DFT results

* Hf2TaRh5 (No. 55): r2SCAN meta-GGA average partial charge on hafnium by Bader partitioning 1.75 e, average partial charge on tantalum by Bader partitioning 1.47 e, average partial charge on rhodium by Bader partitioning -0.99 e
* Mn2Co (Pnma): r2SCAN meta-GGA average partial charge on manganese by Bader partitioning 0.27 e, average partial charge on cobalt by Bader partitioning -0.54 e
* Ti2VCo3 (P-3m1): r2SCAN meta-GGA average partial charge on titanium by Bader partitioning 1.34 e, average partial charge on vanadium by Bader partitioning 0.80 e, average partial charge on cobalt by Bader partitioning -1.16 e
* alpha-CsPbCl3: r²SCAN+rVV10 average partial charge on cesium by Bader partitioning 0.90 e, average partial charge on lead by Bader partitioning 1.32 e, average partial charge on chlorine by Bader partitioning -0.74 e
* V8Mo (No. 139): r2SCAN meta-GGA average partial charge on vanadium by Bader partitioning 0.12 e, average partial charge on molybdenum by Bader partitioning -0.96 e
* YNb2Ni9 (No. 166): r2SCAN meta-GGA average partial charge on yttrium by Bader partitioning 1.68 e, average partial charge on niobium by Bader partitioning 1.07 e, average partial charge on nickel by Bader partitioning -0.42 e
* Hf4InC3 (P63/mmc): r2SCAN meta-GGA average partial charge on hafnium by Bader partitioning 1.86 e, average partial charge on indium by Bader partitioning -0.94 e, average partial charge on carbon by Bader partitioning -2.16 e
* Ba6P2NBr3 (C2/m): r²SCAN+rVV10 average partial charge on barium by Bader partitioning 1.36 e, average partial charge on phosphorus by Bader partitioning -1.86 e, average partial charge on nitrogen by Bader partitioning -1.89 e, average partial charge on bromine by Bader partitioning -0.84 e
* La2Au12Si7 (P-3): r2SCAN meta-GGA average partial charge on lanthanum by Bader partitioning 1.68 e, average partial charge on gold by Bader partitioning -0.68 e, average partial charge on silicon by Bader partitioning 0.69 e
* LaIrAs (P63/mmc): r2SCAN meta-GGA average partial charge on lanthanum by Bader partitioning 1.64 e, average partial charge on iridium by Bader partitioning -1.07 e, average partial charge on arsenic by Bader partitioning -0.58 e
* GdMoO4Br (No. 2): r2SCAN meta-GGA average partial charge on gadolinium by Bader partitioning 2.23 e, average partial charge on molybdenum by Bader partitioning 2.76 e, average partial charge on oxygen by Bader partitioning -1.08 e, average partial charge on bromine by Bader partitioning -0.69 e
* Na2ZrBr6 (No. 148): r²SCAN+rVV10 average partial charge on sodium by Bader partitioning 0.87 e, average partial charge on zirconium by Bader partitioning 2.29 e, average partial charge on bromine by Bader partitioning -0.67 e